First-principles data

harmonic phonons in HSE06 (as a correction to r2SCAN's, with PBEsol+U's Born charges) run on CrGaO₃ [R-3, no. 148], element: Ga finished: ratio of the lowest phonon gap's upper edge to its lower (1 if there is no gap) by HSE06 = 1, zero-point energy by HSE06 = 76.5 meV per atom, vibrational entropy at 298 K by HSE06 = 73.5 J/(mol K), harmonic heat capacity at 298 K by HSE06 = 89.5 J/(mol K), mean frequency of Ga's vibrations by HSE06 = 235 cm⁻¹, mean force constant of Ga by HSE06 = 277.8 N/m
r²SCAN run on Fe₂PuSi₂ [C2/m, no. 12] finished: energy above hull = 0.0 meV/atom, cohesive energy = 4.82 eV/atom, states at Fermi level = 0.82 per eV per atom, unenhanced Sommerfeld coefficient = 9.60 mJ/(mol K²), density = 8.68 g/cm³, formation energy with spin-orbit coupling = -0.444 eV/atom